Ca$_2$SnSe$_3$ in Immm, orthorhombic by r²SCAN+rVV10 (remark: has imaginary modes; without LO-TO splitting) -> highest Γ-point phonon frequency 206 cm-1
CaWBO₅ in #15 by r²SCAN+U shifted to the HSE06 gap -> index of refraction along c at a wavelength of 589 nm 2.31, refractive index along a* (λ = 589 nm) 2.16, refractive index along the b axis at 589 nm 2.21